DFT (r2SCAN) run on VIrPt2 [Ama2, #40] finished: largest spin moment within a sphere = 0.83 μB, mean spin splitting in the top 1 eV of filled states = 0.049 eV, mean spin splitting in the bottom 1 eV of empty states = 0.056 eV, best other order less best altermagnet = 3.9 meV per magnetic atom
DFT (r2SCAN) run on TaNi3Pt4 [I4/mmm, #139] finished: largest spin moment within a sphere = 0.83 μB
DFT (r2SCAN) run on Mg6MnGa2 [Cm, #8] finished: largest spin moment within a sphere = 3.89 μB
r²SCAN+U run on groatite (NaCaMn2(HPO4)2(PO4)) finished: largest spin moment within a sphere = 4.27 μB, best other order less best altermagnet = -4.5 meV per magnetic atom
r²SCAN+U+rVV10 run on Rb2MnBr4 [I4/mmm, #139] finished: largest spin moment within a sphere = 4.51 μB
DFT (r2SCAN) run on ScTi3Zn4 [P4/mmm, #123] finished: largest spin moment within a sphere = 1.03 μB
r²SCAN+U run on RbAg2FeF8 [P-1] finished: largest spin moment within a sphere = 4.03 μB
DFT (r2SCAN) run on La12Co5Ga [C2/m, #12] finished: largest spin moment within a sphere = 1.53 μB
DFT (r2SCAN) run on ScCoCuGa [F-43m] finished: largest spin moment within a sphere = 1.62 μB
DFT (r2SCAN) run on Ti12Zn3Ga [P4/mmm, #123] finished: largest spin moment within a sphere = 0.61 μB, best other order less best altermagnet = -11 meV per magnetic atom
r²SCAN+rVV10 run on Sr2AcUS6 [P21/c] finished: largest spin moment within a sphere = 1.18 μB, best other order less best altermagnet = -1.2 meV per magnetic atom
r²SCAN+rVV10 run on RbUOCl4 [C2/m, #12] finished: largest spin moment within a sphere = 0.92 μB
DFT (r2SCAN) run on RhRuO4 [Cmmm, #65] finished: largest spin moment within a sphere = 0.38 μB
r²SCAN+U run on Cu2NiSiO5 [C2/m, #12] finished: largest spin moment within a sphere = 1.71 μB
DFT (r2SCAN) run on Cs2RbIrO4 [I-4m2] finished: largest spin moment within a sphere = 0.67 μB
r²SCAN+U run on Ni5(PO4)4 [P-1] finished: largest spin moment within a sphere = 1.72 μB
r²SCAN+U run on Rb4U3Si4O17 [C2/m, #12] finished: largest spin moment within a sphere = 1.64 μB
DFT (r2SCAN) run on Ba3Y2Cu2PtO10 [C2/m, #12] finished: largest spin moment within a sphere = 0.62 μB
r²SCAN+U run on KFeBP2O8(OH) [P21/c, #14] finished: largest spin moment within a sphere = 4.05 μB, mean spin splitting in the top 1 eV of filled states = 0.013 eV, mean spin splitting in the bottom 1 eV of empty states = 0.001 eV, best other order less best altermagnet = 0.3 meV per magnetic atom
DFT (r2SCAN) run on Sc2MnRu3 [P63/mmc, #194] finished: largest spin moment within a sphere = 3.18 μB, best other order less best altermagnet = -57 meV per magnetic atom
DFT (r2SCAN) run on W3MnIr4 [I4/mmm, #139] finished: largest spin moment within a sphere = 3.23 μB
DFT (r2SCAN) run on BaV2P2 [I4/mmm, #139] finished: largest spin moment within a sphere = 0.96 μB
DFT (r2SCAN) run on Ti4CoSb2 [I4/mcm] finished: largest spin moment within a sphere = 0.35 μB
DFT (r2SCAN) run on CaTi4Se8 [R-3m, #166] finished: largest spin moment within a sphere = 0.57 μB
DFT (r2SCAN) run on Sc2MnGe2 [P4/mbm, #127] finished: largest spin moment within a sphere = 3.73 μB, mean spin splitting in the top 1 eV of filled states = 0.057 eV, mean spin splitting in the bottom 1 eV of empty states = 0.044 eV, largest spin polarisation of a current = 0.0 %, best other order less best altermagnet = -0.1 meV per magnetic atom
DFT (r2SCAN) run on SrZnIrO5 [C2/c, #15] finished: largest spin moment within a sphere = 1.03 μB, best other order less best altermagnet = -24 meV per magnetic atom
DFT (r2SCAN) run on Li2NpN2 [P-3m1, #164] finished: largest spin moment within a sphere = 2.70 μB
r²SCAN+U run on Ba2MnTaO6 [Pnma, #62] finished: largest spin moment within a sphere = 3.38 μB, best other order less best altermagnet = -17 meV per magnetic atom
DFT (r2SCAN) run on SrVRuAs2 [I-4m2, #119] finished: largest spin moment within a sphere = 1.36 μB
r²SCAN+U run on Sr3LaMn4O12 [Pmm2] finished: largest spin moment within a sphere = 2.81 μB, mean spin splitting in the top 1 eV of filled states = 0.005 eV, mean spin splitting in the bottom 1 eV of empty states = 0.001 eV, best other order less best altermagnet = 0.1 meV per magnetic atom
DFT (r2SCAN) run on CrPt2Cu [I4/mmm] finished: largest spin moment within a sphere = 2.97 μB
DFT (r2SCAN) run on Ra2NiN2 [I4/mmm, #139] finished: largest spin moment within a sphere = 1.03 μB